First-principles data

Formula  Space group  Case  Method  Remark  Result
NbRu2Ir (100) surface  P4/mmm  outermost layer NbRu, subsurface RuIr and, on the other side, outermost layer RuIr, subsurface NbRu  r2SCAN  -  mean surface energy 3.15 J/m²; mean tensile surface stress averaged over directions 3.4 N/m
BaCa2F8  C2/m  -  HSE06  -  electronic permittivity 2.38; refractive index 1.54; birefringence 0.223; reflectance below the gap 0.046; electronic polarisability 12.2 Å³ per formula unit
Ag2FeGaO4  P-3m1  for T = 300 K  r²SCAN+U  -  lattice thermal conductivity 22 W/(m K); isotopically pure lattice thermal conductivity 22 W/(m K); lattice thermal conductivity in 100 nm grains 13 W/(m K); lattice thermal diffusivity 8.0 mm²/s; isochoric heat capacity 2.72 MJ/(m³ K); heat capacity weighted anharmonic linewidth percent of frequency 1.6
ordered Hf0.5Ti0.5Rh  P4/mmm  -  r2SCAN  -  quadrupole coupling size (Ti) 6.52 MHz; highest NQR line (Ti) 1.40 MHz; field gradient Vzz (Rh) -4.29 ×10²¹ V/m²; field gradient's asymmetry (Rh) 0.00
CaPb2SnCl8  P2/m  -  r²SCAN+rVV10  -  mean Bader charge (Ca) 1.61 e; mean Bader charge (Pb) 1.36 e; mean Bader charge (Sn) 1.38 e; mean Bader charge (Cl) -0.71 e
RbBeP  P63/mmc  -  PBEsol  -  volume 22 Å³ per atom
Ga4AlAs3N2  C2  under 4 GPa pressure  PBEsol  -  lowest optical phonon at the zone centre (negative if imaginary) 99.30 cm⁻¹
Ca3CoAl4O10  Pca21  -  r²SCAN+U  -  energy above hull 10 meV/atom; density 3.23 g/cm³
ZnBe2S3  Fdd2  -  r2SCAN  -  elastic constant (C11) 174 GPa; elastic constant (C12) 32.0 GPa; elastic constant (C13) 65.1 GPa; elastic constant (C22) 176 GPa; elastic constant (C23) 64.8 GPa; elastic constant (C33) 138 GPa
pyrite-type OsTe2  -  -  r²SCAN+rVV10  -  density 11.17 g/cm³; cohesive energy 4.62 eV/atom; states at Fermi level 0.019 per eV per atom
L12 NbRu3  -  -  r2SCAN  -  density of states within about 0.2 eV of the Fermi level 1.075 states/eV per atom; mean Fermi velocity 5.002 10⁵ m/s; shear modulus (Hill average) 138.7 GPa; Young's modulus (Hill average) 358.0 GPa; elastic constant C11 412.0 GPa; elastic constant C12 222.0 GPa
Mo8Mn  I4/mmm  -  r2SCAN  -  bulk modulus 239 GPa
Ba2CaTeO6  Fm-3m  (100) surface, ending in O over 2 Ba, from the bulk band edges  r2SCAN  -  surface electron affinity 0.5 eV
TiSiO4  F-43m  Al_{Ti}, in the growth regime where the defect forms most readily  r²SCAN with HSE06 band edges  further charges may be stable  formation energy with Fermi level at valence band top (charge -1) 3.24 eV
Y2MnPt3Si4  P-4m2  -  PBEsol+DMFT  -  computed band gap 0.0 eV
Mo4ZrN4  I4/m  -  HSE06  -  volume 11 Å³ per atom
AlPN2  P-4m2  -  vdW-DF-C09  -  density of states within about 0.2 eV of the Fermi level 0.240 states/eV per atom; mean Fermi velocity 8.202 10⁵ m/s
glassy germanium-arsenic-tellurium (22 at.% Ge, 38 at.% As and 40 at.% Te)  -  -  r²SCAN+rVV10  a learned potential made the glass  density 5.20 g/cm³
Sn2Zn3SeTe4  R-3m  -  rVV10  -  volume 27 Å³ per atom
Mg2Cd2TeSe3  C2  electrons as charge carriers  r²SCAN with spin–orbit coupling  -  Seebeck coefficient at 300 K (doping 1e+18 per cm³) -272 μV/K; Seebeck coefficient at 300 K (doping 1e+19 per cm³) -106 μV/K; Seebeck coefficient at 300 K (doping 1e+20 per cm³) -28 μV/K
Ba8InGe2  C2/m  -  r2SCAN  -  computed band gap 0.0 eV
ScRu5Al4  P4/mmm  -  r2SCAN  -  colour CIELAB (L*) 65; colour CIELAB (a*) 9; colour CIELAB (b*) -5; colour CIELAB (C*) 11
Mg2NiO4  Cmmm  with the lattice vectors of Mg2PdO4  HSE06  doubtful  electron effective mass 0.78 electron masses
Mn2GaGe (110) surface  I4mm  5.7 Å thick film  MACE-MPA-0 (machine-learned potential)  -  surface energy 1.3 J/m²